DFT results

Calculations on MoCrAl2B2 (Amm2) with DFT (r2SCAN) yield a Mo 4d PDOS at E_F (states/eV/Mo atom) of 0.47, a Cr 3d PDOS at E_F (states/eV/Cr atom) of 0.75, an Al 3p PDOS at E_F (states/eV/Al atom) of 0.050 and a B 2p PDOS at E_F (states/eV/B atom) of 0.036.
With r²SCAN and r²SCAN+rVV10, we obtain for Ba2MgP2 (Cmc2_1, orthorhombic) a largest linear electro-optic coefficient of 4.53 pm/V, a (n³r)_max of 99.4 pm/V and a max. EO figure of merit n³r/ε_r (ε_r parallel to the field) of 6.41 pm/V.
Calculations on TiNb2(001) (Cmcm, orthorhombic) (7.1 Å film) with DFT (PBEsol) yield a DOS within ~0.2 eV of E_F of 1.287 states/eV per atom.
Calculations on LaNi2Al5 (Immm, orthorhombic) with DFT (r2SCAN) yield a root-mean-square displacement of La along one axis at 0 K of 0.036 Å, a root-mean-square displacement of Ni along one axis at 0 K of 0.041 Å and a root-mean-square displacement of Al along one axis at 0 K of 0.052 Å.
Calculations on Sr2Au4SnGe3 (P-4m2, tetragonal) with DFT (r2SCAN) yield a hyperbolic bandwidth of 0.00 eV and a ⟨ε_2^inter⟩ (800–2500 nm) of 30.
With DFT (r2SCAN), we obtain for Ba2CaMg9 (R-3m) a Ba 5p electron count per atom (filled states) of 6.0 and a normalized first moment of the occupied Ba 5p projected density of states about E_F of -14.03 eV.
Calculations on TaIr2Ge2 (Pnnm, orthorhombic) with DFT (r2SCAN) yield an EFG V_zz (Ta) of -13.8 ×10²¹ V/m², an EFG asymmetry parameter η at the Ta site of 0.57, an absolute value of the nuclear quadrupole coupling constant of tantalum of 1055 MHz and a maximum tantalum nuclear quadrupole resonance (NQR) frequency of 218 MHz.
With r²SCAN+rVV10, we obtain for C6H4CaN2O5 (P2_1/c, monoclinic) a conduction-band effective mass of 2.90 m₀.